Simulation summary

## GeTe4Zr in Cmc21
r2SCAN+D4 results
volume of the unit cell (24 atoms): 729.1 Å³
volume per atom: 30.38 Å³

## F4LaLu3Se4 in Imm2
hybrid DFT (HSE06) results
volume of the unit cell (Z = 2): 539.7 Å³

## FeLaNaO6Ta in F-43m
DFT-PBE results
remark: doubtful
unit cell volume (Z = 4): 468.5 Å³
volume per atom: 11.71 Å³

## LaAgO2 (lanthanum silver oxide) in R-3m
B3LYP results
cell volume V (hexagonal axes, Z = 3): 241.0 Å³
volume per atom: 20.08 Å³

## NaLuSnO4 (sodium lutetium tin oxide) in Pnma
r2SCAN+rVV10 results
unit cell volume: 357.3 Å³
number of atoms in the cell: 28

## Be2O8P2Sr in P-3
DFT (r2SCAN) results
unit-cell volume (13 atoms): 154.8 Å³

## BaSrO2 (barium strontium oxide) in R-3m
DFT-PBE results
conventional cell volume (hexagonal axes, 12 atoms): 237.8 Å³

## WMoO4 (tungsten molybdenum oxide) in P-421m
DFT-PBEsol results
unit cell volume: 132.4 Å³
number of formula units Z: 2

## Hf3MoN6 in Ia-3
DFT (r2SCAN) results
conventional cell volume: 973.6 Å³
number of atoms in the cell: 80

## Au6Se6Te in R-3m
DFT (r2SCAN) results
cell volume V (hexagonal axes, Z = 3): 926.2 Å³
volume per atom: 23.75 Å³

## InSb (indium antimonide) in I4/m
DFT (r2SCAN) results
unit cell volume (16 atoms): 449.5 Å³

## intermetallic NaAu4Ga2 in P21/c
DFT (r2SCAN) results
unit cell volume: 512.7 Å³
number of formula units Z: 4
volume per atom: 18.31 Å³

## V2WO8 (vanadium tungsten oxide) in Cm
DFT (r2SCAN) results
cell volume (22 atoms): 285.5 Å³

## CdSe2TeZn2 in P3m1
rMS-RPBEl results
unit cell volume: 163.1 Å³
number of atoms in the cell: 6

## Ge3Si2Ta in P3m1
PET-OMat-S (machine-learned potential) results
cell volume V (6 atoms): 136.6 Å³

## intermetallic CoNi2Pd3 in R32
hybrid DFT (HSE06) results
unit cell volume (hexagonal axes, 18 atoms): 249.5 Å³

## PdPtGe2 in P-3m1
DFT (r2SCAN) results
unit cell volume (Z = 1): 68.16 Å³

## Mg4Hg6Te3S5Se2 in C2
PET-OMAD-S+D3(BJ) (machine-learned potential) results
conventional cell volume: 1065 Å³
number of atoms in the cell: 40

## Sr2TaNbF14 (strontium tantalum niobium fluoride) in Pm
r2SCAN+D3(BJ)-ATM results
unit cell volume: 233.3 Å³
number of formula units Z: 1
volume per atom: 12.96 Å³

## LuHfTaO6 (lutetium hafnium tantalum oxide) in P-1
DFT (r2SCAN) results
unit cell volume: 213.1 Å³
number of atoms in the cell: 18
volume per atom: 11.84 Å³

## Bi4Ge3O12 in I-43d
rVV10 results
cell volume V: 1202 Å³
number of formula units Z: 4

## iron pyrite (FeS2)
HSEsol results
unit cell volume: 153.4 Å³
number of formula units Z: 4

## CeRu2Si2 in I4/mmm
r2SCAN+rVV10 results
unit cell volume (Z = 2): 169.8 Å³

## orthorhombic CuO2Sr
optPBE-vdW results
cell volume (16 atoms): 236.7 Å³
volume per atom: 14.79 Å³